tetragonal Pb2RbCsBr6 (P4/mmm) was studied in PET-OMAD-S (machine-learned potential), where its unit-cell volume equals 404.0 Å³, its number of formula units Z equals 1 and its volume per atom equals 40.40 Å³.

Within r²SCAN, orthorhombic Zr4TiN5 (Immm) is found to have a unit-cell volume of 232.4 Å³, a number of formula units Z of 2 and a volume per atom of 11.62 Å³.

Within PET-MAD-S 1.6 (machine-learned potential), B4 MgSe is found to have a unit-cell volume (4 atoms) of 105.6 Å³ and a volume per atom of 26.39 Å³.

HfZrNb2O8 (Pm) was studied in MACE-MPA-0 (machine-learned potential), where its unit-cell volume (12 atoms) equals 136.7 Å³.

Within PET-MAD-S 1.6 (machine-learned potential), Cd (R-3m) is found to have a unit-cell volume (hexagonal axes, 3 atoms) of 66.01 Å³.

Nb6GeC3 (P21/m) was studied in r²SCAN, where its unit-cell volume equals 279.0 Å³, its number of atoms in the cell equals 20 and its volume per atom equals 13.95 Å³.

cubic Pd3Sr (Pm-3m) was studied in GGA-PBE, where its unit-cell volume equals 76.56 Å³ and its number of atoms in the cell equals 4.

triclinic In16Ag16TeSe16S15 (P1) was studied in HSEsol, where its unit-cell volume equals 1643 Å³ and its number of formula units Z equals 1.

orthorhombic NbAlO4 (Cmmm) was studied in r2SCAN+D3(BJ), where its unit-cell volume (12 atoms) equals 122.9 Å³.

monoclinic Ge3Si3N8 (C2) was studied in GGA-PBEsol, where its unit-cell volume equals 291.8 Å³, its number of atoms in the cell equals 28 and its volume per atom equals 10.42 Å³.

Within GGA-PBEsol, NbCu3 (Fm-3m) is found to have a unit-cell volume (16 atoms) of 208.0 Å³ and a volume per atom of 13.00 Å³.

Within r2SCAN+rVV10, Ti2Te (P63/mmc) is found to have a unit-cell volume of 119.7 Å³ and a number of formula units Z of 2.